Calculations on RuAl(110) on ThO2(111) (fluorite structure) with r2SCAN+rVV10 yield an interface distance d_int of 1.66 Å.